Simulation summary

r2SCAN predicts that EuRuRhGe2 (#119) has a plasma frequency ωp of 3.53 eV, a Fermi velocity vF (rms) of 3.79 ×10⁵ m/s, a ρ0 × λ of 16.7 ×10⁻¹⁶ Ω m², a smallest intraband plasma frequency of 3.12 eV, a maximum plasma frequency of 4.23 eV and a product of resistivity and electron mean free path along the most favourable axis of 12.3 ×10⁻¹⁶ Ω m².

r2SCAN gives Sr2Pt5Ge4 (Fmmm) a plasma frequency ωp of 3.78 eV, a Fermi velocity vF (rms) of 4.83 ×10⁵ m/s, a ρ0 × λ of 18.4 ×10⁻¹⁶ Ω m², a smallest intraband plasma frequency of 2.65 eV, a maximum plasma frequency of 5.28 eV and a product of resistivity and electron mean free path along the most favourable axis of 10.8 ×10⁻¹⁶ Ω m².